Computed values

At the r2SCAN meta-GGA level, monoclinic VMoGe4 in #12 shows an energy above hull of 92 meV/atom, a cohesive energy of 4.40 eV/atom, a states at Fermi level of 0.24 per eV per atom, an unenhanced Sommerfeld coefficient of 3.36 mJ/(mol K²) and a density of 8.17 g/cm³.
At the r²SCAN+rVV10 level, monoclinic K2Ce2PuSe6 in #12 shows an energy above hull of 38 meV/atom, a cohesive energy of 4.66 eV/atom, a states at Fermi level of 1.27 per eV per atom, an unenhanced Sommerfeld coefficient of 33.0 mJ/(mol K²), a density of 4.96 g/cm³ and a formation energy with spin-orbit coupling of -1.889 eV/atom.
At the r2SCAN meta-GGA level, tetragonal Y4CuSe3 in #139 shows an energy above hull of 50 meV/atom, a cohesive energy of 5.06 eV/atom, a states at Fermi level of 0.70 per eV per atom, an unenhanced Sommerfeld coefficient of 13.12 mJ/(mol K²) and a density of 5.71 g/cm³.
At the r2SCAN meta-GGA level, alpha-MnS in Fm-3m shows a vibrational entropy (50 K) of 5.4 J/(mol K), a vibrational entropy (100 K) of 20.2 J/(mol K), a vibrational entropy (200 K) of 46.4 J/(mol K), a vibrational entropy (298 K) of 64.4 J/(mol K), a vibrational entropy (600 K) of 98.0 J/(mol K) and a vibrational entropy (1000 K) of 123.4 J/(mol K). Measurements on MnS (Fm-3m) find a standard entropy of 80.3 J/(mol K) (alabandite, 298.15 K).
At the r2SCAN meta-GGA level, In5Pb3 in P4/mmm shows a cohesive energy of 2.55 eV/atom, a states at Fermi level of 0.51 per eV per atom, an unenhanced Sommerfeld coefficient of 9.52 mJ/(mol K²), a density of 8.81 g/cm³ and a formation energy with spin-orbit coupling of 0.008 eV/atom.
At the r²SCAN+rVV10 level, monoclinic Cu2PtF6 in #15 shows an energy above hull of 97 meV/atom, a cohesive energy of 3.76 eV/atom, a states at Fermi level of 0.36 per eV per atom, an unenhanced Sommerfeld coefficient of 7.65 mJ/(mol K²), a density of 6.52 g/cm³ and a formation energy with spin-orbit coupling of -1.579 eV/atom.
According to r2SCAN meta-GGA, monoclinic tellurium(IV) oxide (TeO2) in #5 has an isochoric heat capacity (50 K) of 14.4 J/(mol K), an isochoric heat capacity (100 K) of 29.7 J/(mol K), an isochoric heat capacity (200 K) of 48.3 J/(mol K), an isochoric heat capacity (298 K) of 58.2 J/(mol K), an isochoric heat capacity (600 K) of 69.3 J/(mol K) and an isochoric heat capacity (1000 K) of 72.9 J/(mol K). In the lab, TeO2 (P41212) shows a heat capacity of 15.89 cal/(mol K) (298 K).
According to harmonic phonons (r²SCAN, with PBEsol+U's Born charges), monoclinic Li5Ni4GaTi2O12 in #5 has a ratio of the lowest phonon gap's upper edge to its lower (1 if there is no gap) by r2SCAN of 1, a zero-point energy by r2SCAN of 67.8 meV per atom, a vibrational entropy at 298 K by r2SCAN of 394 J/(mol K), a harmonic heat capacity at 298 K by r2SCAN of 458 J/(mol K) and a harmonic heat capacity per volume at 298 K by r2SCAN of 3.65 MJ/(m³·K).
According to PET-OMAD-S (machine-learned potential), cubic Ca2AuAs in #225 has a lowest optical phonon at the zone centre (negative if imaginary) of 69.08 cm⁻¹, a mean linear thermal expansion coefficient at 300 K of 19.80 10⁻⁶/K, a mean Grüneisen parameter at 300 K of 1.805, a heat capacity at constant pressure at 300 K of 99.60 J/(mol K) and an entropy at 298.15 K of 170.84 J/(mol K).
At the r²SCAN+rVV10 level, monoclinic PuCCl in #12 shows an energy above hull of 0.0 meV/atom, a cohesive energy of 5.58 eV/atom, a states at Fermi level of 0.18 per eV per atom, an unenhanced Sommerfeld coefficient of 1.26 mJ/(mol K²), a density of 8.05 g/cm³ and a formation energy with spin-orbit coupling of -1.340 eV/atom.
At the r²SCAN+rVV10 level, Sr2NiCu in R3m shows an energy above hull of 23 meV/atom, a cohesive energy of 3.24 eV/atom, a states at Fermi level of 0.78 per eV per atom, an unenhanced Sommerfeld coefficient of 7.32 mJ/(mol K²) and a density of 4.20 g/cm³.
At the r2SCAN meta-GGA level, NiTe2 in Pa-3 shows a vibrational entropy (50 K) of 14.7 J/(mol K), a vibrational entropy (100 K) of 45.9 J/(mol K), a vibrational entropy (200 K) of 90.9 J/(mol K), a vibrational entropy (298 K) of 119.4 J/(mol K), a vibrational entropy (600 K) of 171.0 J/(mol K) and a vibrational entropy (1000 K) of 208.8 J/(mol K). When NiTe2 (P-3m1) is measured, the standard entropy is 28.76 cal/(mol K) (298 K).